First-principles data

r2SCAN+rVV10 run on CuTl2I2F2 (space group P-1) finished: conduction-band effective mass = 3.00 m_e
LDA run on C54H58Sn2 (space group P-1) finished: conduction-band effective mass = 1.31 m_e
r2SCAN run on InAsS3Se (space group P1) finished: conduction-band effective mass = 0.84 m_e
r2SCAN run on Zn3SiGe2P6 (space group C2) finished: conduction-band effective mass = 0.19 m_e
mBEEF run on MgBeSi2As4 (space group I-4), -1% biaxial strain in the (001) plane (remark: doubtful) finished: conduction-band effective mass = 0.37 m_e
PBEsol run on LaSb2O4Cl (space group P4/mmm) finished: conduction-band effective mass = 0.27 m_e
r2SCAN run on Sn2PbBa3O9 (space group P-3m1) finished: conduction-band effective mass = 0.13 m_e
r2SCAN+rVV10 run on BaGeSe2 (space group C2/c) finished: conduction-band effective mass = 0.51 m_e